Calculated properties

Task: estimate the AM05 result for LiScPtSn (F-43m).
Answer: cell volume V 266.8 Å³ and number of atoms in the cell 16

Task: estimate the DFT-r2SCAN result for K2ReH9 (R32).
Answer: cell volume V (hexagonal axes, 36 atoms) 514.8 Å³ and volume per atom 14.30 Å³

Task: estimate the SevenNet-l3i5 (machine-learned potential) result for Ge9Sn2Si (Cm).
Answer: cell volume V (Z = 2) 603.3 Å³

Q: What does r2SCAN+rVV10 give for Y4Nb3O12(AsO4) (P-4)?
A: The cell volume V is 290.6 Å³, the number of formula units Z is 1 and the volume per atom is 12.11 Å³.